Calculated properties

Formula & Space group & Functional & E_form [eV/atom] \\
\hline
Ba3Au4Sn4 & Immm & r²SCAN & -0.7 \\